Calculated properties

C15 MgZn2 (space group #227) by revPBE -> unit cell volume (Z = 8) 408.4 Å³
tetragonal PdHgPb4 intermetallic (space group #97) by PET-OMat-S (machine-learned potential) -> cell volume 328.7 Å³, number of formula units Z 2
Ni3Ag (space group Pmm2) by DFT-PBEsol -> cell volume V 48.19 Å³, number of formula units Z 1
Ge3Si (space group P-4m2) by PET-OMat-S (machine-learned potential) -> unit cell volume 91.49 Å³, number of atoms in the cell 4, volume per atom 22.87 Å³
triclinic Sb2O5 (space group #2) by DFT-r2SCAN -> unit-cell volume 217.0 Å³, number of formula units Z 2
orthorhombic Sr(OH)2 (space group #62) by HSE06+D3 -> volume of the unit cell 225.0 Å³, number of formula units Z 4
beta-AgVO3 (space group #8) by DFT-r2SCAN -> conventional cell volume (Z = 8) 498.4 Å³, volume per atom 12.46 Å³
triclinic Ba3SrSi8O8N8 (space group #1) by DFT-r2SCAN -> volume of the unit cell 378.6 Å³, number of atoms in the cell 28
Hf4C2Bi (space group R-3m) by DFT-r2SCAN -> volume of the conventional unit cell (hexagonal axes) 366.9 Å³, number of atoms in the cell 21
monoclinic H3PO4 (space group #14) by vdW-DF2 -> volume of the unit cell 336.3 Å³, number of atoms in the cell 32, volume per atom 10.51 Å³
cubic perovskite YRh3B by DFT (LDA) -> cell volume (Z = 1) 69.94 Å³, volume per atom 13.99 Å³
tetragonal Ca3PBrCl2 (space group #123) by DFT-PBEsol -> volume of the conventional unit cell 183.7 Å³, number of formula units Z 1
orthorhombic Rh8Ni6SnGe (rhodium nickel tin germanide) (space group #65) by DFT-r2SCAN (remark: doubtful) -> volume of the unit cell 418.9 Å³, number of formula units Z 2, volume per atom 13.09 Å³
tetragonal Al2MoO6 (aluminum molybdenum oxide) (space group #136) by r2SCAN+rVV10 -> unit cell volume (18 atoms) 171.5 Å³
tetragonal CuMnBr4 (copper manganese bromide) (space group #112) by r2SCAN+rVV10 -> cell volume V (Z = 2) 343.1 Å³, volume per atom 28.59 Å³
Pd3Cu3Al2 (space group Pmmm) by DFT-r2SCAN -> unit cell volume 106.1 Å³, number of atoms in the cell 8
BaPbSn2O6 (space group Amm2) by vdW-DF -> conventional cell volume (Z = 2) 308.2 Å³
orthorhombic CuAsSe2 (space group #62) by r2SCAN+rVV10 -> cell volume (Z = 4) 348.0 Å³, volume per atom 21.75 Å³
monoclinic MgThBr6 (magnesium thorium bromide) (space group #12) by r2SCAN+D3(BJ) -> unit cell volume 522.6 Å³, number of atoms in the cell 16
trigonal SnSiGe2 (space group #164) by DFT-r2SCAN -> cell volume 200.5 Å³, number of formula units Z 2
Mn2Fe3Pd2 (space group I4mm) by DFT-PBEsol -> volume of the conventional unit cell (Z = 2) 169.1 Å³
rhombohedral Ca3InCoO6 (calcium indium cobalt oxide) (space group #167) by PBE+U -> unit-cell volume (hexagonal axes) 801.9 Å³, number of formula units Z 6
monoclinic Ta5WN6 (tantalum tungsten nitride) (space group #8) by DFT-r2SCAN -> unit cell volume 270.5 Å³, number of atoms in the cell 24
Rh6NiPt (space group Cmmm) by HSEsol (remark: doubtful) -> unit cell volume (16 atoms) 212.2 Å³